With r2SCAN+U, we obtain for alpha-Ni₂O₇P₂ (temperature: 300 K) a phonon frequency at which cumulative κ_lat reaches 50% of the total of 64 cm⁻¹ and a phonon frequency at which cumulative κ_lat reaches 90% of the total of 158 cm⁻¹.
With DFT-PBEsol, we obtain for Zn3SSe2 (space group P3m1) a mh* (harmonic average over directions) of 0.290 m0.
Calculations on a tantalum disulfide (0001) [P6₃/mmc] contact to tristrontium silicate (101) [P4/ncc] with r2SCAN+rVV10 with HSE06 band edges (remark: this method failed a lab check: a barrier's change between two metals on one substrate) yield a Schottky barrier height for electrons of 3.92 eV and a Schottky barrier height for holes of 1.70 eV.
With DFT-r2SCAN, we obtain for Au₃Cu₄Pd (space group No. 51) an electric field gradient Vzz at Pd of 1.91 ×10²¹ V/m², a Pd quadrupolar coupling constant CQ (absolute value) of 30.5 MHz and a maximum palladium nuclear quadrupole resonance (NQR) frequency of 8.98 MHz.
With DFT-r2SCAN, we obtain for Hf3Si2 on Si(001), with segregated S an interface energy per unit area of 0.73 J/m2.
Calculations on Ba₄Se₃Si₂Te₅ (space group No. 1) with r2SCAN+rVV10 yield a C11 of 57.0 GPa, a C12 of 16.4 GPa, a C13 of 17.1 GPa, a C22 of 47.7 GPa, a C23 of 21.7 GPa and a C33 of 50.5 GPa.
Calculations on Al₆Cu₂NiPt (space group No. 156) (ε_biax = +1% in the (0001) plane) with TM yield a DOS near EF (about ±0.2 eV) of 0.198 states/eV per atom.
Calculations on As₄La₂Pd₃Pt (space group No. 115) with DFT-r2SCAN yield an unscreened intraband plasma energy of 3.88 eV, a lowest of the three principal unscreened plasma energies of 2.76 eV, a lowest bulk plasmon energy of 13.41 eV, a fraction of incident sunlight absorbed by an opaque specimen of 46 %, a daylight transmittance of a 10 nm film of 31 % and a width of the hyperbolic region of 0.00 eV.
Calculations on Sn3S2Cl2 (space group C2/m) with DFT-HSE06 yield a theoretical Eg^dir of 1.80 eV, a theoretical band gap including spin-orbit coupling of 1.31 eV and a theoretical direct band gap with SOC of 1.74 eV.
Calculations on F₉K₃PdZn₂ (space group No. 164) with DFT-r2SCAN yield a ΔE to next VB (same spin) of 0.15 eV.
With r2SCAN and r2SCAN+rVV10, we obtain for SbSiTe₃ (space group No. 148) a static dielectric constant κ of 33.3.
With DFT-r2SCAN, we obtain for La₄O₁₂Ti₃ (space group No. 2) a me* at 10° from b of 5.5 m0 and an electron effective mass at 15° from the a axis of 14 m0.
Calculations on BaBeNpS4 (space group P21/m) with DFT-r2SCAN yield a Np magnetic moment of 2.93 μB.
Calculations on FeNa₂O₈P₂Zn (space group No. 14) with r2SCAN+U yield a Zn 3d electron count per atom (filled states) of 10, a barycentre of the filled part of the Zn 3d band referenced to the valence band edge Ev of -5.55 eV, a Fe 3d electron count per atom (filled states) of 6.2, a barycentre of the filled part of the Fe 3d band referenced to the valence band edge Ev of -3.05 eV, a P 3p electron count per atom (filled states) of 1.1 and a barycentre of the filled part of the P 3p band referenced to the valence band edge Ev of -6.48 eV.
With optB88-vdW, we obtain for InLiPd₂ (space group No. 225) a DOS near EF (about ±0.2 eV) of 0.418 states/eV per atom and a mean Fermi speed of 7.667 10⁵ m/s.
With DFT-r2SCAN, we obtain for Mn₅Nb₂Ti₃ (space group No. 166) a cohesive energy of 4.36 eV atom⁻¹ and a total DOS at the Fermi energy of 0.95 per eV per atom.